Calculated properties

AgLaSi2 (P2_1/m) / r²SCAN / lanthanum 5d occupation number per atom 2.3 / La 5d-band center vs. E_F (occupied states) -2.65 eV / lanthanum 4f occupation number per atom 0.2 / La 4f-band center vs. E_F (occupied states) -1.98 eV / silver 4d occupation number per atom 9.7 / Ag 4d-band center vs. E_F (occupied states) -5.94 eV
RuNi3V4Zr4 (Amm2) / r²SCAN / zirconium 4d occupation number per atom 3.2 / Zr 4d-band center vs. E_F (occupied states) -1.85 eV / vanadium 3d occupation number per atom 3.9 / V 3d-band center vs. E_F (occupied states) -1.50 eV / nickel 3d occupation number per atom 8.8 / Ni 3d-band center vs. E_F (occupied states) -2.34 eV
YHfPd6 (P4/mmm) / r²SCAN / yttrium 4d occupation number per atom 2.0 / Y 4d-band center vs. E_F (occupied states) -2.83 eV / hafnium 5d occupation number per atom 2.7 / Hf 5d-band center vs. E_F (occupied states) -3.22 eV / palladium 4d occupation number per atom 9.3 / Pd 4d-band center vs. E_F (occupied states) -2.95 eV
GaZnPd2Mg (P2_1/m) / r²SCAN / palladium 4d occupation number per atom 9.5 / Pd 4d-band center vs. E_F (occupied states) -3.35 eV / zinc 3d occupation number per atom 10 / Zn 3d-band center vs. E_F (occupied states) -7.51 eV / gallium 4s occupation number per atom 1.3 / Ga 4s-band center vs. E_F (occupied states) -6.74 eV
Ba2Sr2In2N (I41/amd) / r²SCAN / barium 5p occupation number per atom 5.9 / Ba 5p-band center vs. E_F (occupied states) -13.63 eV / indium 5s occupation number per atom 1.6 / In 5s-band center vs. E_F (occupied states) -4.90 eV / indium 5p occupation number per atom 2.8 / In 5p-band center vs. E_F (occupied states) -0.84 eV
AlCu2Ac3O9 (P-3m1) / r²SCAN / copper 3d occupation number per atom 8.9 / occupied Cu 3d band centre relative to the VBM -3.48 eV / aluminum 3p occupation number per atom 0.6 / occupied Al 3p band centre relative to the VBM -3.89 eV / actinium 6d occupation number per atom 1.0 / occupied Ac 6d band centre relative to the VBM -2.70 eV
Ag3SiSe4 (I-42m) / r2SCAN+rVV10 / silver 4d occupation number per atom 9.8 / Ag 4d-band center vs. E_F (occupied states) -3.56 eV / silicon 3p occupation number per atom 2.3 / selenium 4p occupation number per atom 4.7 / Se 4p-band center vs. E_F (occupied states) -2.95 eV
Cs2HgGeCl6 (Fm-3m) / r2SCAN+rVV10 / germanium 4p occupation number per atom 1.6 / chlorine 3p occupation number per atom 5.6 / occupied Cl 3p band centre relative to the VBM -2.91 eV
In3La2Ba (P4/mmm) / r²SCAN / indium 5s occupation number per atom 1.3 / In 5s-band center vs. E_F (occupied states) -5.25 eV / indium 5p occupation number per atom 2.2 / In 5p-band center vs. E_F (occupied states) -1.34 eV
Nb2Eu4Na2K2O13 (C2/c) / r²SCAN / potassium 3p occupation number per atom 6.0 / occupied K 3p band centre relative to the VBM -13.14 eV / europium 5d occupation number per atom 1.2 / occupied Eu 5d band centre relative to the VBM -2.85 eV / europium 4f occupation number per atom 6.2 / occupied Eu 4f band centre relative to the VBM -0.96 eV
CuPdRu2Sc4 (R-3m) / r²SCAN / scandium 3d occupation number per atom 1.8 / Sc 3d-band center vs. E_F (occupied states) -2.22 eV / ruthenium 4d occupation number per atom 7.6 / Ru 4d-band center vs. E_F (occupied states) -2.03 eV / palladium 4d occupation number per atom 9.2 / Pd 4d-band center vs. E_F (occupied states) -3.94 eV
Ga9Rh2Ba (P6/mmm) / r²SCAN / barium 5p occupation number per atom 5.9 / Ba 5p-band center vs. E_F (occupied states) -14.25 eV / rhodium 4d occupation number per atom 8.3 / Rh 4d-band center vs. E_F (occupied states) -3.66 eV / gallium 4s occupation number per atom 1.1 / Ga 4s-band center vs. E_F (occupied states) -6.55 eV
BiPbO2Br (Cmcm) / r²SCAN / bismuth 6p occupation number per atom 1.4 / occupied Bi 6p band centre relative to the VBM -3.33 eV / oxygen 2p occupation number per atom 4.9 / occupied O 2p band centre relative to the VBM -2.57 eV / bromine 4p occupation number per atom 5.5 / occupied Br 4p band centre relative to the VBM -1.59 eV
Ir5VHf6 (Cmmm) / r²SCAN / hafnium 5d occupation number per atom 3.0 / Hf 5d-band center vs. E_F (occupied states) -3.31 eV / vanadium 3d occupation number per atom 4.1 / V 3d-band center vs. E_F (occupied states) -0.92 eV / iridium 5d occupation number per atom 7.9 / Ir 5d-band center vs. E_F (occupied states) -3.70 eV
Os4NdAs12 (Im-3) / r²SCAN / neodymium 5d occupation number per atom 2.1 / Nd 5d-band center vs. E_F (occupied states) -3.25 eV / osmium 5d occupation number per atom 7.1 / Os 5d-band center vs. E_F (occupied states) -2.15 eV / arsenic 4s occupation number per atom 1.6 / As 4s-band center vs. E_F (occupied states) -10.76 eV
Sc3Pd4P4 (Immm) / r²SCAN / scandium 3d occupation number per atom 1.9 / Sc 3d-band center vs. E_F (occupied states) -2.78 eV / palladium 4d occupation number per atom 9.1 / Pd 4d-band center vs. E_F (occupied states) -4.15 eV / phosphorus 3p occupation number per atom 3.8 / P 3p-band center vs. E_F (occupied states) -4.65 eV
Tc3Rb2Se6 (C2/c) / r2SCAN+rVV10 / rubidium 4p occupation number per atom 6.0 / occupied Rb 4p band centre relative to the VBM -11.33 eV / technetium 4d occupation number per atom 5.8 / occupied Tc 4d band centre relative to the VBM -3.21 eV / selenium 4p occupation number per atom 4.5 / occupied Se 4p band centre relative to the VBM -2.97 eV
CsCmTe4 (P4/nbm) / r2SCAN+rVV10 / cesium 5p occupation number per atom 6.0 / occupied Cs 5p band centre relative to the VBM -9.21 eV / number of electrons in occupied 6d states per curium atom 2.1 / number of electrons in occupied 5f states per curium atom 7.1 / centre of the filled Cm 5f band with respect to the valence band maximum -3.78 eV / tellurium 5s occupation number per atom 1.8
15R-ZnS / r²SCAN / zinc 3d occupation number per atom 10 / occupied Zn 3d band centre relative to the VBM -6.14 eV / sulfur 3p occupation number per atom 5.2 / occupied S 3p band centre relative to the VBM -2.63 eV
CoLuGe2 (Cmcm) / r²SCAN / germanium 4s occupation number per atom 1.3 / Ge 4s-band center vs. E_F (occupied states) -9.34 eV / germanium 4p occupation number per atom 2.9 / Ge 4p-band center vs. E_F (occupied states) -3.79 eV
BiGa (Fmmm) / r2SCAN+rVV10 / gallium 4s occupation number per atom 1.4 / Ga 4s-band center vs. E_F (occupied states) -5.11 eV / gallium 4p occupation number per atom 1.7 / bismuth 6s occupation number per atom 1.9 / Bi 6s-band center vs. E_F (occupied states) -10.73 eV / bismuth 6p occupation number per atom 3.0
BiAu2SrSb (P2_1/m) / r2SCAN+rVV10 / antimony 5s occupation number per atom 1.8 / Sb 5s-band center vs. E_F (occupied states) -9.90 eV / antimony 5p occupation number per atom 4.0 / Sb 5p-band center vs. E_F (occupied states) -3.42 eV
C6H6Cl5NZr (P2_1/c) / r2SCAN+rVV10 / nitrogen 2p occupation number per atom 4.0 / occupied N 2p band centre relative to the VBM -6.14 eV / hydrogen 1s occupation number per atom 0.6 / occupied H 1s band centre relative to the VBM -6.05 eV / zirconium 4d occupation number per atom 2.0 / occupied Zr 4d band centre relative to the VBM -3.59 eV
Ti3CAs (Cmcm) / r²SCAN / arsenic 4p occupation number per atom 3.9 / As 4p-band center vs. E_F (occupied states) -4.12 eV